| formula | space group | functional | unit cell volume [Å³] | number of formula units Z | volume per atom [Å³] |
|---|---|---|---|---|---|
| YCoGe | P4/nmm | optPBE-vdW | 109.5 | 2 | 18.25 |
| LiTaO2 | P63/mmc | LDA | 73.38 | 2 | 9.172 |